crystal, symmetry, system, functional, result
CuAu-I ordered As2GaIn, -, -, r2SCAN+rVV10, atomic volume 25.2 Å³/atom
Ga2IrSrZn, P4/mmm, -, r2SCAN meta-GGA, Ir 5d PDOS per atom integrated over occupied states 8.2; Ir 5d-band center vs. EF (occupied states) -3.76 eV; Zn 3d PDOS per atom integrated over occupied states 10; Zn 3d-band center vs. EF (occupied states) -7.66 eV; Ga 4s PDOS per atom integrated over occupied states 1.4; Ga 4s-band center vs. EF (occupied states) -6.93 eV
CaO3Pt, Cmcm, -, r2SCAN meta-GGA, first-order pressure coefficient of the electronic gap 11.2 meV/GPa; computed bandgap volume deformation potential αV -1.89 eV; computed aV (lowest direct gap) -1.81 eV; B 168 GPa
Ru3Ta2Ti, P4/mmm, -, r2SCAN meta-GGA, bare conduction-electron plasma energy Ep 4.90 eV; smallest principal Drude plasma energy ħω_p 4.44 eV; lowest-energy plasmon 15.39 eV; solar absorptance of an opaque sample 42 %; visible light transmittance of a 10 nm film 17 %; bandwidth of hyperbolic dispersion 0.00 eV
As3C3Mo2Ti4, C2/c, -, r2SCAN meta-GGA, "plasma frequency 2.52 eV; rms electron group velocity at EF 3.11 ×10⁵ m/s; resistivity–mean free path product (ρλ) 27.1 ×10⁻¹⁶ Ω m²; ωp,min 2.26 eV; ħω_p (max) 2.71 eV; best-axis ρλ 23.8 ×10⁻¹⁶ Ω m²"
Ca4(CN2)N2, Pnma, -, r2SCAN meta-GGA, computed minimum direct band gap 2.16 eV
As3Mg2PSn2, C2, lithium incorporated on the magnesium sublattice (Li_Mg), HSE06 hybrid DFT, acceptor ionization energy (1-/0) 0.04 eV; E_CBM - E(1-/0) 1.44 eV
B2O16PtS4, P-1, -, HSE06 hybrid DFT, computed Eg 4.48 eV